Computed values

DFT-r2SCAN predicts that Y3Pd3Al (Cmcm) has an elastic stiffness C44 of 40.5 GPa, an elastic stiffness C55 of 32.8 GPa and an elastic stiffness C66 of 24.2 GPa.
DFT-r2SCAN predicts that Zn3MgSe4 (P-4m2, #115) has a directional harmonic mean hole mass ⟨1/mh*⟩⁻¹ of 0.354 m0.